Formula	Symmetry	Functional	Cell volume V (20 atoms) [Å³]
Ca2LaRuO6	C2/m	SevenNet-0 (machine-learned potential)	284.3